| Formula | Symmetry | Theory | Magnetic moment [μB/formula unit] |
|---|---|---|---|
| Ir6Mn6Tc | I4/mmm, no. 139 | DFT-r2SCAN | 0.00 |